r²SCAN gives Mo2Co in I4/mcm, tetragonal a volume of the conventional unit cell (12 atoms) of 165.9 Å³ and a volume per atom of 13.83 Å³. r²SCAN+rVV10 predicts that NaGe2N3 in Cmc21, orthorhombic has a volume of the conventional unit cell of 290.4 Å³ and a number of formula units Z of 4. r²SCAN gives K2MgZrSe3S in P1, triclinic a volume of the conventional unit cell of 407.6 Å³ and a number of formula units Z of 2. r²SCAN gives La2AlRhO6 in Fm-3m, cubic a volume of the conventional unit cell (40 atoms) of 461.6 Å³. r²SCAN gives ordered Ba0.5Sr0.5C2 in Cmmm, orthorhombic a volume of the conventional unit cell of 259.8 Å³ and a number of atoms in the cell of 12. r²SCAN gives MgZr6N in P-1, triclinic a volume of the conventional unit cell of 167.2 Å³ and a number of atoms in the cell of 8. r²SCANh predicts that PrLuSe3 in Cmcm, orthorhombic has a volume of the conventional unit cell of 527.2 Å³ and a number of formula units Z of 4. r²SCAN predicts that HgCd3S2Se2 in Pmm2, orthorhombic has a volume of the conventional unit cell of 217.9 Å³ and a number of formula units Z of 1. PBE predicts that LiMgBN2 in I-4m2 has a volume of the conventional unit cell of 128.9 Å³, a number of formula units Z of 2 and a volume per atom of 12.89 Å³. revPBE+D3 predicts that SrO2 in I4/mmm has a volume of the conventional unit cell (Z = 2) of 85.08 Å³. PBEsol predicts that CuNiSb2 in P-3m1, trigonal has a volume of the conventional unit cell (4 atoms) of 71.45 Å³. rev-vdW-DF2 predicts that TaNiGa2 in I4/mmm, tetragonal has a volume of the conventional unit cell of 117.6 Å³ and a number of formula units Z of 2. r²SCAN gives BaRhInSn in R3m, rhombohedral a volume of the conventional unit cell (hexagonal axes) of 342.0 Å³ and a number of atoms in the cell of 12. r²SCAN+D4 gives IrTeI in P21/m, monoclinic a volume of the conventional unit cell of 169.5 Å³, a number of formula units Z of 2 and a volume per atom of 28.25 Å³. PBE gives Sr2HfZrO6 in P4/mmm a volume of the conventional unit cell of 143.6 Å³ and a number of formula units Z of 1. HSE06 predicts that ZrSi3Ge4 in R3m has a volume of the conventional unit cell (hexagonal axes, 24 atoms) of 554.9 Å³ and a volume per atom of 23.12 Å³.